magnesium scandium oxide (MgSc₃O) (Pm3̄m) / PBEsol / unit-cell volume (5 atoms): 87.63 Å³ / volume per atom: 17.53 Å³
barium yttrium oxide (Ba₃Y₄O₉) (R3) / PBEsol / unit-cell volume (hexagonal axes, Z = 3): 799.7 Å³